DFT results

Compound	Symmetry	Case	Theory	Remark	Result	lab value
intermetallic Pt$_{5}$NiZn$_{4}$	P4/mmm, #123	-	MACE-MPA-0 (machine-learned potential)	-	lowest optical-branch frequency at the BZ center (negative for an imaginary mode) 48.38 cm^-1	-
TiNb2Mo3	P4/mmm	-	WC	-	density of states within about 0.4 eV of the Fermi energy 1.052 states/eV per atom	-
magnesium nickel phosphide (Mg$_{2}$Ni$_{3}$P)	P6$_{3}$/mmc, #194	-	r2SCAN meta-GGA	-	avg. Bader vol. (Mg) 5.4 Å^3; avg. Bader vol. (Ni) 15.8 Å^3; avg. Bader vol. (P) 17.5 Å^3	-
Cr$_{4}$GeSe$_{8}$	F$\bar{4}$3m, #216	temperature: 300 K	r2SCAN meta-GGA	metallic, and in good metals electrons carry most of the heat; the lattice part leaves out scattering by electrons, so may be too high	κ$_{lat}$ 7.6 W/m-K; κ$_{L}$ (isotopically pure) 7.7 W/m-K; κ$_{L}$ at 100 nm grain size 3.4 W/m-K; lattice thermal diffusivity 4.3 mm²/s; isochoric heat capacity Cv 1.75 MJ/(m³ K); anharmonic phonon linewidth as a percentage of phonon frequency (weighted by heat capacity) 0.84	-
sodium copper chromium selenide (NaCuCrSe$_{3}$)	P2$_{1}$/m, #11	-	r2SCAN meta-GGA	-	average volume per atom 20.8 Å³ per atom	-
shandite-type In$_{2}$Ni$_{3}$Se$_{2}$	-	-	DFT (PBEsol)	-	total magnetic moment per atom 0.00 Bohr magnetons per atom	-
WSTe	F$\bar{4}$3m, #216	with the lattice vectors of SnSTe	DFT (PBEsol)	-	lowest optical-branch frequency at the BZ center (negative for an imaginary mode) -43.54 cm^-1	-
intermetallic SrGa$_{2}$Al$_{6}$	P4/mmm, #123	-	r2SCAN meta-GGA	-	bulk modulus B 70 GPa	-
antimony(III) phosphate	Cmcm, #63	-	DFT (PBEsol)	-	average high-frequency dielectric constant 4.092; directionally averaged long-wavelength refractive index 2.023	-
Fd-3m La2Zr2O7(110) on Fd-3m MgSc2S4(110)	-	-	r2SCAN+rVV10 with HSE06 band edges	-	valence band discontinuity ΔE$_{v}$ (positive if higher in La$_{2}$Zr$_{2}$O$_{7}$) -1.29 eV; conduction band discontinuity ΔE$_{c}$ (positive if higher in La$_{2}$Zr$_{2}$O$_{7}$) 1.65 eV	-
Cu2NpRuO8	Cmmm	-	r2SCAN+U	-	electric field gradient V$_{zz}$ at Cu 16.6 ×10²¹ V/m²; asymmetry parameter of the electric field gradient at Cu 0.10; size of the Cu NMR quadrupolar coupling C$_{Q}$ 88.6 MHz; highest ν$_{NQR}$(Cu) 44.4 MHz; electric field gradient V$_{zz}$ at Ru -1.89 ×10²¹ V/m²; asymmetry parameter of the electric field gradient at Ru 0.05	-
calcium lead sulfide (Ca$_{3}$PbS$_{4}$)	P4/mmm, #123	under an applied pressure of 4 GPa	r2SCAN meta-GGA	without LO-TO splitting	top zone-centre optical mode 297 cm^-1	-
Ca$_{4}$SSe$_{3}$	Cmmm, #65	-3.6% biaxial strain in (001), no Poisson relaxation	r2SCAN+D4	-	average high-frequency dielectric constant 5.146; directionally averaged long-wavelength refractive index 2.268	-
intermetallic Mg$_{3}$Zn$_{4}$Ga$_{2}$	C2/m, #12	-	r2SCAN meta-GGA	-	N_3d(E$_{F}$) of Zn in states/(eV·Zn atom) 0.008; N_4s(E$_{F}$) of Ga in states/(eV·Ga atom) 0.037; N_4p(E$_{F}$) of Ga in states/(eV·Ga atom) 0.52	-
intermetallic Ba$_{3}$Sr$_{2}$Pd$_{2}$	C2/m, #12	-	r2SCAN meta-GGA	-	formation energy relative to the convex hull 40 meV per atom; cohesion energy 2.92 eV/atom; theoretical density 4.49 g/cm^3	-
Mg17IrZn11	Cm	-	r2SCAN meta-GGA	-	DOS at the Fermi level 0.28 per eV per atom	-
bismuth iron oxide (Bi$_{3}$FeO$_{7}$)	P2$_{1}$, #4	-	r2SCAN+U	-	theoretical density 8.61 g/cm^3; signed distance to the hull of all other phases (positive above) 63 meV per atom	-
SrS	Pm-3m	-	r2SCAN meta-GGA	-	shear modulus μ 24.1 GPa; E-modulus 63.2 GPa; Poisson's ratio ν 0.31; theoretical density 4.08 g/cm^3; bulk modulus 56.4 GPa; universal anisotropy index A^U 9.9	SrS (Fm-3m): density 3.643 g/cm³, bulk modulus 58 GPa
TaS$_{2}$ (0001)/LaCuO$_{2}$ (01$\bar{1}$2)	-	-	r2SCAN+rVV10 with HSE06 band edges	this method failed a lab check: a barrier's change between two metals on one substrate	Schottky barrier Φ$_{n}$ 2.93 eV; Schottky barrier Φ$_{p}$ 0.88 eV	-
Rb2HoGaI6	R-3	-	r2SCAN+rVV10 shifted to the HSE06 gap	-	n(0) 2.05; high-frequency dielectric constant ε$_{∞}$ 4.19; n(589 nm) 2.16; birefringence Δn at long wavelengths 0.041; optical anisotropy Δn (589 nm) 0.047; reciprocal dispersive power 12	-
La6RhO12	R-3	-	r2SCAN meta-GGA	-	shear modulus μ 51.1 GPa; E-modulus 135 GPa; Poisson's ratio ν 0.32; theoretical density 6.18 g/cm^3; bulk modulus 127 GPa; universal anisotropy index A^U 0.04	-
Al2Se3	Cc	-	r2SCAN meta-GGA	-	longitudinal piezoelectric e constant maximised over direction 0.14 C/m²; maximum longitudinal piezoelectric strain coefficient 2.9 pC/N; largest shear piezoelectric modulus d 5.4 pC/N; absolute hydrostatic piezoelectric constant d$_{h}$ 4.0 pC/N; largest longitudinal piezoelectric voltage constant 44.9 mV m/N; maximum thickness-mode electromechanical coupling coefficient k_t² 0.5 %	-
AuTeSe	P3m1, #156	-	r2SCAN+rVV10	-	real permittivity ε′ at 633 nm -27; imaginary part of the dielectric function at 633 nm 11	-
strontium calcium nitride (SrCa$_{2}$N$_{2}$)	P$\bar{3}$m1, #164	-	the RPA on formation and cohesion (on r2SCAN's orbitals)	-	RPA atomization energy per atom 3.56 eV/atom; E$_{f}$ (RPA) -0.72 eV/atom	-